Calculations on a zirconium atom occupying a niobium lattice site in bismuth niobium oxide (BiNbO4) (P2/c, No. 13) with the study of a defect in HSE06 (with r²SCAN's lattice and size correction) yield a HSE06 donor charge transition level below the conduction band minimum of 3.28 eV, a defect acceptor charge transition level (CTL) relative to E_V from the HSE06 hybrid functional of 0.07 eV and a HSE06 depth of the defect's deepest level from the nearer band edge of 0.07 eV. With a hydrogen-like model (on r²SCAN's band mass), we obtain for a lutetium atom occupying a barium lattice site in barium indium oxide (Ba2In2O5) (Ima2, No. 46) (remark: a hydrogen-like estimate) a HSE06 donor charge transition level below the conduction band minimum of 0.02 eV and a HSE06 depth of the defect's deepest level from the nearer band edge of 0.02 eV. With the study of a defect in HSE06 (with r²SCAN's lattice and size correction), we obtain for a cobalt interstitial defect in ordered Mg0.5Hg0.5SiAs2 (I-4, No. 82) a HSE06 donor charge transition level below the conduction band minimum of 0.29 eV and a HSE06 depth of the defect's deepest level from the nearer band edge of 0.40 eV. With the study of a defect in HSE06 (with r²SCAN's lattice and size correction), we obtain for a vanadium atom occupying a bismuth lattice site in bismuth tantalum oxide (Bi7Ta3O18) (C2/m, No. 12) a HSE06 donor charge transition level below the conduction band minimum of 1.13 eV, a defect acceptor charge transition level (CTL) relative to E_V from the HSE06 hybrid functional of 2.46 eV and a HSE06 depth of the defect's deepest level from the nearer band edge of 1.52 eV.